At the r2SCAN level, Au2CuGa [P4/mmm] shows an average Bader volume of Au of 19.2 Å³, an average Bader volume of Cu of 11.3 Å³ and an average Bader volume of Ga of 12.2 Å³.

At the r2SCAN level, GdRhZn [Pnma, no. 62] shows an average Bader volume of Gd of 17.4 Å³, an average Bader volume of Rh of 23.5 Å³ and an average Bader volume of Zn of 15.9 Å³.

According to r2SCAN, Sr2YbReO6 [Fm-3m, no. 225] has an average Bader volume of Sr of 17.4 Å³, an average Bader volume of Yb of 11.7 Å³, an average Bader volume of Re of 9.6 Å³ and an average Bader volume of O of 13.7 Å³.

According to r2SCAN+rVV10, Fr2P2S6 [Immm] has an average Bader volume of Fr of 40.6 Å³, an average Bader volume of P of 10.3 Å³ and an average Bader volume of S of 34.0 Å³.

At the r2SCAN level, epsilon-VO(PO4) [Cc] shows an average Bader volume of V of 6.5 Å³, an average Bader volume of P of 2.7 Å³ and an average Bader volume of O of 14.5 Å³.

According to r2SCAN, ordered In0.125Ga0.875As [F-43m, no. 216] has an average Bader volume of In of 21.9 Å³, an average Bader volume of Ga of 16.9 Å³ and an average Bader volume of As of 29.3 Å³.

At the r2SCAN+rVV10 level, La3AlSe2 [Immm, no. 71] shows an average Bader volume of La of 24.9 Å³, an average Bader volume of Al of 37.2 Å³ and an average Bader volume of Se of 33.2 Å³.

At the r2SCAN level, Ag3ReCl2F6 [C2/m, no. 12] shows an average Bader volume of Ag of 21.2 Å³, an average Bader volume of Re of 10.3 Å³, an average Bader volume of Cl of 27.6 Å³ and an average Bader volume of F of 13.9 Å³.

At the r2SCAN+U+rVV10 level, CdMn2SnCl8 [P2/m, no. 10] shows an average Bader volume of Cd of 15.9 Å³, an average Bader volume of Mn of 11.6 Å³, an average Bader volume of Sn of 21.4 Å³ and an average Bader volume of Cl of 29.2 Å³.

At the r2SCAN level, Fe2CuGe2 [Pmma, no. 51] shows an average Bader volume of Fe of 11.2 Å³, an average Bader volume of Cu of 12.1 Å³ and an average Bader volume of Ge of 16.6 Å³.

According to r2SCAN+U, Cs4Ni3F10 [Cmce, no. 64] has an average Bader volume of Cs of 33.4 Å³, an average Bader volume of Ni of 8.8 Å³ and an average Bader volume of F of 14.4 Å³.

According to r2SCAN+rVV10, Ba3SnP3 [P21/c, no. 14] has an average Bader volume of Ba of 28.7 Å³, an average Bader volume of Sn of 23.7 Å³ and an average Bader volume of P of 36.8 Å³.

According to r2SCAN, Pd2Pt8Al [Immm, no. 71] has an average Bader volume of Pd of 15.4 Å³, an average Bader volume of Pt of 17.3 Å³ and an average Bader volume of Al of 4.6 Å³.

According to r2SCAN, Ca2Rh4PtB4 [Fmmm] has an average Bader volume of Ca of 12.8 Å³, an average Bader volume of Rh of 17.2 Å³, an average Bader volume of Pt of 21.2 Å³ and an average Bader volume of B of 8.9 Å³.

According to r2SCAN, Zr2RuPt5 [Pbam, no. 55] has an average Bader volume of Zr of 11.5 Å³, an average Bader volume of Ru of 15.6 Å³ and an average Bader volume of Pt of 17.9 Å³.

At the r2SCAN level, V14WAl [Cmmm, no. 65] shows an average Bader volume of V of 13.1 Å³, an average Bader volume of W of 21.6 Å³ and an average Bader volume of Al of 14.2 Å³.

At the r2SCAN level, NaPdZr2F11 [C2/m] shows an average Bader volume of Na of 8.6 Å³, an average Bader volume of Pd of 15.0 Å³, an average Bader volume of Zr of 9.5 Å³ and an average Bader volume of F of 15.9 Å³.

According to r2SCAN, CoNiPt [P21/m, no. 11] has an average Bader volume of Co of 10.4 Å³, an average Bader volume of Ni of 10.7 Å³ and an average Bader volume of Pt of 16.3 Å³.

According to r2SCAN, Pd8P [I4/mmm, no. 139] has an average Bader volume of Pd of 14.7 Å³ and an average Bader volume of P of 14.1 Å³.

According to r2SCAN, Pd2Cu3Zn3 [Pmmm, no. 47] has an average Bader volume of Pd of 16.5 Å³, an average Bader volume of Cu of 12.0 Å³ and an average Bader volume of Zn of 11.7 Å³.

According to r2SCAN, Ba2SrBN3 [P4/mmm, no. 123] has an average Bader volume of Ba of 25.8 Å³, an average Bader volume of Sr of 19.4 Å³, an average Bader volume of B of 3.9 Å³ and an average Bader volume of N of 21.3 Å³.

According to r2SCAN, Ba3Au2Ga2 [Immm] has an average Bader volume of Ba of 31.0 Å³, an average Bader volume of Au of 38.8 Å³ and an average Bader volume of Ga of 25.7 Å³.

According to r2SCAN+rVV10, Sn6AsTe3Se2 [C2/m] has an average Bader volume of Sn of 24.2 Å³, an average Bader volume of As of 27.9 Å³, an average Bader volume of Te of 35.9 Å³ and an average Bader volume of Se of 29.8 Å³.

At the r2SCAN level, SrCu2In4 [Pnma, no. 62] shows an average Bader volume of Sr of 18.9 Å³, an average Bader volume of Cu of 18.4 Å³ and an average Bader volume of In of 24.6 Å³.

According to r2SCAN+rVV10, LiCdSBr [P3m1, no. 156] has an average Bader volume of Li of 3.8 Å³, an average Bader volume of Cd of 20.7 Å³, an average Bader volume of S of 33.1 Å³ and an average Bader volume of Br of 42.4 Å³.

At the r2SCAN level, La3Pt3In8 [C2/m, no. 12] shows an average Bader volume of La of 23.3 Å³, an average Bader volume of Pt of 27.1 Å³ and an average Bader volume of In of 22.7 Å³.

At the r2SCAN level, CsRe(CN)3 [Fm-3m, no. 225] shows an average Bader volume of Cs of 39.7 Å³, an average Bader volume of Re of 12.6 Å³, an average Bader volume of C of 11.8 Å³ and an average Bader volume of N of 18.0 Å³.

According to r2SCAN+U+rVV10, TlMnIBr2 [P21/m, no. 11] has an average Bader volume of Tl of 32.1 Å³, an average Bader volume of Mn of 14.4 Å³, an average Bader volume of I of 47.8 Å³ and an average Bader volume of Br of 36.6 Å³.

At the r2SCAN level, Zr7Ir2Te2 [Imm2, no. 44] shows an average Bader volume of Zr of 17.2 Å³, an average Bader volume of Ir of 30.1 Å³ and an average Bader volume of Te of 31.8 Å³.

According to r2SCAN, Mn2IrSi [I-4m2, no. 119] has an average Bader volume of Mn of 10.3 Å³, an average Bader volume of Ir of 19.4 Å³ and an average Bader volume of Si of 12.8 Å³.

At the r2SCAN+rVV10 level, CsAgPuS3 [Cmcm] shows an average Bader volume of Cs of 36.2 Å³, an average Bader volume of Ag of 19.3 Å³, an average Bader volume of Pu of 18.8 Å³ and an average Bader volume of S of 29.3 Å³.

According to r2SCAN, CaMg7Zn5 [Imm2] has an average Bader volume of Ca of 15.9 Å³, an average Bader volume of Mg of 9.5 Å³ and an average Bader volume of Zn of 32.3 Å³.